Computed values

Formula  Symmetry  System  Method  Remark  Result
Y2CuFeO6  No. 14  (11-3) facet, terminated by O over 3 O  r2SCAN+U  -  sphere-integrated magnetisation of the outermost copper atoms 0.10 Bohr magnetons; sphere-integrated magnetisation of the outermost iron atoms 3.65 Bohr magnetons
CaFeGaO4  No. 63  (110) facet, terminated by a half layer of Ca over 2 O  r2SCAN+U  -  sphere-integrated magnetisation of the outermost iron atoms 3.73 Bohr magnetons
D03 Fe3Ga  -  (110) facet, terminated by Fe3Ga over Fe3Ga  r2SCAN  -  sphere-integrated magnetisation of the outermost iron atoms 2.91 Bohr magnetons
cubic perovskite strontium chromite  No. 221  (211) facet, terminated by a half layer of O over SrCrO  r2SCAN  -  sphere-integrated magnetisation of the outermost chromium atoms 0.67 Bohr magnetons
Sr2CoSbO6  C2/m  (111) surface, ending in 2 O over O  r2SCAN+U  -  sphere-integrated magnetisation of the outermost cobalt atoms 2.69 Bohr magnetons
Y4Fe3B6  C2/m  (110) surface, ending in half a plane of B over Y, Y, 2 B and Fe  r2SCAN  -  sphere-integrated magnetisation of the outermost iron atoms 2.17 Bohr magnetons
AgSbAsO6  No. 15  (11-2) facet, terminated by O over O and O  r2SCAN  -  sphere-integrated magnetisation of the outermost silver atoms 0.41 Bohr magnetons
ytterbium orthovanadate (YbVO4)  No. 141  (101) facet, terminated by Yb over 2 O  r2SCAN  -  sphere-integrated magnetisation of the outermost ytterbium atoms 0.91 Bohr magnetons
PuSn2  No. 141  (001) facet, terminated by Sn over Pu  r2SCAN  -  sphere-integrated magnetisation of the outermost plutonium atoms 5.23 Bohr magnetons
CaCrOTe2  No. 12  (20-1) facet, terminated by a half layer of Te over a half layer of Cr, a half layer of Te and Te  r2SCAN  -  sphere-integrated magnetisation of the outermost chromium atoms 1.91 Bohr magnetons
Sm3MnGaS7  No. 173  (11-20) facet, terminated by Sm over SmS2  r2SCAN  4f moments left out  sphere-integrated magnetisation of the outermost manganese atoms 4.16 Bohr magnetons
Co2Ir3  No. 166  (10-11) facet, terminated by a half layer of Ir over Ir and Co  r2SCAN  -  sphere-integrated magnetisation of the outermost cobalt atoms 2.12 Bohr magnetons